- Ba2AgSb (space group Fm-3m, #225), evaluated at temperature T = 300 K: r2SCAN+rVV10 size of cubic forces relative to harmonic forces in per cent for classical thermal motion 24, percentage contribution of four-phonon processes to the scattering of heat-carrying phonons 20, Wigner coherence term as a percentage of total κ_L 8
- NiSb2O6 (space group P4_2/mnm, #136), evaluated at temperature T = 600 K: r2SCAN+U size of cubic forces relative to harmonic forces in per cent for classical thermal motion 18, percentage contribution of four-phonon processes to the scattering of heat-carrying phonons 6, Wigner coherence term as a percentage of total κ_L 4
- MgZnNiTi3O9 (space group P3, #143), evaluated at temperature T = 600 K: r2SCAN+U size of cubic forces relative to harmonic forces in per cent for classical thermal motion 21, percentage contribution of four-phonon processes to the scattering of heat-carrying phonons 13, Wigner coherence term as a percentage of total κ_L 34
- RuIn3 (space group P4_2/mnm, #136), evaluated at temperature T = 300 K: DFT (r2SCAN) size of cubic forces relative to harmonic forces in per cent for classical thermal motion 16, percentage contribution of four-phonon processes to the scattering of heat-carrying phonons 6, Wigner coherence term as a percentage of total κ_L 5
- calciotantite (CaTa4O11), evaluated at temperature T = 300 K: DFT (r2SCAN) size of cubic forces relative to harmonic forces in per cent for classical thermal motion 12, percentage contribution of four-phonon processes to the scattering of heat-carrying phonons 17, Wigner coherence term as a percentage of total κ_L 26
- Sr2(SeO4)F2 (space group C2/c, #15), evaluated at temperature T = 600 K: DFT (r2SCAN) size of cubic forces relative to harmonic forces in per cent for classical thermal motion 24, percentage contribution of four-phonon processes to the scattering of heat-carrying phonons 21, Wigner coherence term as a percentage of total κ_L 36
- Cu2NiGeO4 (space group P2/m, #10), evaluated at temperature T = 300 K: r2SCAN+U size of cubic forces relative to harmonic forces in per cent for classical thermal motion 15, percentage contribution of four-phonon processes to the scattering of heat-carrying phonons 13, Wigner coherence term as a percentage of total κ_L 1
- Ca2BN2F (space group Pnma, #62), evaluated at temperature T = 300 K: DFT (r2SCAN) size of cubic forces relative to harmonic forces in per cent for classical thermal motion 17, percentage contribution of four-phonon processes to the scattering of heat-carrying phonons 11, Wigner coherence term as a percentage of total κ_L 10
- tetragonal LaOF, evaluated at temperature T = 600 K: DFT (r2SCAN) size of cubic forces relative to harmonic forces in per cent for classical thermal motion 20, percentage contribution of four-phonon processes to the scattering of heat-carrying phonons 12, Wigner coherence term as a percentage of total κ_L 9
- BaMo2O4(PO4)2 (space group P2_1/c, #14), evaluated at temperature T = 600 K: DFT (r2SCAN) size of cubic forces relative to harmonic forces in per cent for classical thermal motion 19, percentage contribution of four-phonon processes to the scattering of heat-carrying phonons 21, Wigner coherence term as a percentage of total κ_L 35
- chalcopyrite CuGaTe2 (space group I-42d, #122), evaluated at temperature T = 600 K: r2SCAN+rVV10 size of cubic forces relative to harmonic forces in per cent for classical thermal motion 30, percentage contribution of four-phonon processes to the scattering of heat-carrying phonons 27, Wigner coherence term as a percentage of total κ_L 3
- CaMg3(CO3)4 (space group R32, #155), evaluated at temperature T = 300 K: DFT (r2SCAN) size of cubic forces relative to harmonic forces in per cent for classical thermal motion 13
- InP2S6 (space group R3, #146), evaluated at temperature T = 600 K: r2SCAN+rVV10 size of cubic forces relative to harmonic forces in per cent for classical thermal motion 27, percentage contribution of four-phonon processes to the scattering of heat-carrying phonons 12, Wigner coherence term as a percentage of total κ_L 12
- ordered CaSe0.75S0.25 (space group P4/mmm, #123), evaluated at temperature T = 300 K: r2SCAN+rVV10 size of cubic forces relative to harmonic forces in per cent for classical thermal motion 17, percentage contribution of four-phonon processes to the scattering of heat-carrying phonons 10, Wigner coherence term as a percentage of total κ_L 1
- Mg2Al2Se3S2 (space group P-3m1, #164), evaluated at temperature T = 300 K: r2SCAN+rVV10 size of cubic forces relative to harmonic forces in per cent for classical thermal motion 19, percentage contribution of four-phonon processes to the scattering of heat-carrying phonons 6, Wigner coherence term as a percentage of total κ_L 2
- K3Tm(PO4)2 (space group P2_1/m, #11), evaluated at temperature T = 300 K: DFT (r2SCAN) size of cubic forces relative to harmonic forces in per cent for classical thermal motion 14, Wigner coherence term as a percentage of total κ_L 24
- CaNiRuO6 (space group C2, #5), evaluated at temperature T = 300 K: r2SCAN+U size of cubic forces relative to harmonic forces in per cent for classical thermal motion 16, percentage contribution of four-phonon processes to the scattering of heat-carrying phonons 7, Wigner coherence term as a percentage of total κ_L 5
- In2(HPO3)3 (space group P6_3/m, #176), evaluated at temperature T = 300 K: DFT (r2SCAN) size of cubic forces relative to harmonic forces in per cent for classical thermal motion 15
- CaMg2P2 (space group P-3m1, #164), evaluated at temperature T = 600 K: DFT (r2SCAN) size of cubic forces relative to harmonic forces in per cent for classical thermal motion 25, percentage contribution of four-phonon processes to the scattering of heat-carrying phonons 11, Wigner coherence term as a percentage of total κ_L 5
- Y2MoO5 (space group Pnma), at 600 K: r2SCAN+U size of cubic forces relative to harmonic forces in per cent for classical thermal motion 17, percentage contribution of four-phonon processes to the scattering of heat-carrying phonons 6, Wigner coherence term as a percentage of total κ_L 19
- CuGaGeTe4 (space group I-4, #82), evaluated at temperature T = 600 K: r2SCAN+rVV10 size of cubic forces relative to harmonic forces in per cent for classical thermal motion 27, percentage contribution of four-phonon processes to the scattering of heat-carrying phonons 15, Wigner coherence term as a percentage of total κ_L 3